Calculated properties

* strontium dicarbide-I: MACE-MPA-0 (a learned potential that was trained on PBE), at its own relaxed structure and not DFT's unit cell volume 113.5 Å³, number of formula units Z 2
* trigonal Ru₂AgCu₅ [P3m1]: PET-OMat-S (machine-learned potential) unit cell volume (8 atoms) 105.8 Å³
* tetragonal KZn₂AlO₄ [I4̄2m]: r2SCAN meta-GGA unit cell volume (16 atoms) 198.6 Å³, volume per atom 12.41 Å³
* anti-CdI2-type Ti2O [P-3m1]: MACE-MPA-0 (machine-learned potential) unit cell volume (Z = 1) 36.46 Å³
* BaZrO3 [I4/mcm]: PET-OMat-S (machine-learned potential) (remark: doubtful) unit cell volume 303.8 Å³, number of formula units Z 4
* tetragonal CaPd₄P₂ [P4₂/mnm]: r2SCAN meta-GGA unit cell volume (14 atoms) 224.6 Å³
* tetragonal LaPdAs₂ [P4/nmm]: r2SCAN meta-GGA unit cell volume (8 atoms) 175.4 Å³, volume per atom 21.92 Å³
* monoclinic BiSb₃Se₆ [Cm]: r2SCAN+D3(BJ) unit cell volume 552.3 Å³, number of formula units Z 2, volume per atom 27.61 Å³
* Ni9Bi3As8 [R-3m]: r2SCAN meta-GGA unit cell volume (hexagonal axes) 990.0 Å³, number of formula units Z 3
* L21 Co₂FeAl: EAM (force field) unit cell volume (16 atoms) 194.4 Å³
* TaW3Mo4 [Immm]: EAM (force field) unit cell volume 256.4 Å³, number of formula units Z 2, volume per atom 16.03 Å³
* orthorhombic FeCoNi₂B₂ [Fmm2]: r2SCAN meta-GGA unit cell volume 210.2 Å³, number of atoms in the cell 24